Calculated properties

When the cubic ScSb (100)/trigonal Er2O2Se (01-11) interface is calculated with r²SCAN+rVV10 (remark: this method failed a lab check: work of separation), the work of interfacial separation is 0.65 J/m2.